DFT results

When InScSe2 (space group R3m) is calculated with HSE06 + SOC, the thermoelectric power of the undoped crystal at 300 K is 108 uV/K, the thermoelectric power of the undoped crystal at 600 K is 65 uV/K and the thermoelectric power of the undoped crystal at 900 K is 60 uV/K. When Ag2LiRbTe2 (space group P-3m1) is calculated with vdW-DF3-opt2, the formation enthalpy is -0.59 eV atom⁻¹. We ran r²SCAN+rVV10 with HSE06 band edges on the cubic calcium oxide (100)/monoclinic lanthanum vanadate (010) heterojunction and found that its valence band lineup (CaO measured from LaVO4) is 1.41 eV and its conduction band lineup (CaO measured from LaVO4) is 1.60 eV. When PdNi2F8 (space group C2/m) is calculated with r²SCAN+U shifted to the HSE06 gap, the direct absorption onset at α = 1 μm⁻¹ is 3.18 eV, the computed E_onset − Eg is 0.03 eV, the direct absorption onset at α = 10 μm⁻¹ is 3.27 eV, the α at 589 nm (direct transitions only) is 0.00 per μm and the theoretical maximum power conversion efficiency of a 0.5 μm thick solar cell from direct absorption is 2.9 %. We ran DFT-r2SCAN on Ga3CuCa2Ge4 (space group P-4m2) and found that its Ga–Ge nearest-neighbor distance is 2.45 Å, its Cu–Ge nearest-neighbor distance is 2.56 Å and its Ca–Cu nearest-neighbor distance is 3.26 Å. We ran r²SCAN+U on CrCu3Rb2F12 (space group C2/m) and found that its total magnetic moment per atom is 0.17 μB per atom. When Cd3Sn2SeTe4 (space group Cm) is calculated with PET-MAD-S 1.6 (machine-learned potential), the arithmetic mean of the Voigt and Reuss shear moduli is 4.28 GPa, the isotropic Young's modulus in the Voigt–Reuss–Hill (VRH) scheme is 12.17 GPa, the ν (Hill average) is 0.423, the longitudinal wave speed cL in a polycrystal is 2.447 km/s, the polycrystalline transverse sound velocity is 0.895 km/s and the elastic Debye temperature θD is 91.46 K. When a (10-17) slab of ScYN2 (space group R-3m) (top layer half a layer of Sc, then N) is calculated with DFT-r2SCAN, the surface formation energy is 1.77 J/m2. We ran r²SCAN with HSE06 band edges on an interstitial copper atom (Cu_{i}) in 4BS (Pb5O8S) and found that its E(+1/+2) - E_VBM is 0.81 eV and its E_CBM - E(+1/+2) is 2.64 eV. We ran DFT-r2SCAN on CaNi2Sn (space group P63/mmc) and found that its electric field gradient Vzz at Ca is -3.67 ×10²¹ V/m², its EFG asymmetry parameter η at the Ca site is 0.00, its unsigned quadrupole coupling constant (QCC) of Ca is 3.62 MHz, its max. NQR freq. (Ca) is 0.775 MHz, its electric field gradient Vzz at Ni is 2.94 ×10²¹ V/m² and its EFG asymmetry parameter η at the Ni site is 0.00. We ran DFT-r2SCAN on Ni3NbP2 (space group Pm) and found that its ρ × λ (worst axis) is 39.1 ×10⁻¹⁶ Ω m². When PdBa6N (space group C2/m) is calculated with r²SCAN+rVV10, the bulk interlayer spacing is 6.71 Å and the shortest interatomic distance between layers is 4.63 Å. We ran DFT-HSE06 on ReSeS (space group P-1) and found that its computed monolayer band gap is 1.82 eV. We ran r²SCAN+rVV10 on a (11-3) slab of monoclinic ScSr2SbO6 and found that its surface formation energy is 1.69 J/m2. We ran DFT-r2SCAN on RbFr3Te2O8 (space group P-3m1) and found that its E above hull is 0.0 meV atom⁻¹, its density is 5.60 g cm⁻³ and its E_form (SOC) is -1.489 eV atom⁻¹. When ReTaSi (space group Ima2) is calculated with DFT-r2SCAN, the 5d-projected local density of states at the Fermi level per eV per tantalum atom is 0.37, the 5d-projected local density of states at the Fermi level per eV per rhenium atom is 0.33 and the 3p-projected local density of states at the Fermi level per eV per silicon atom is 0.044.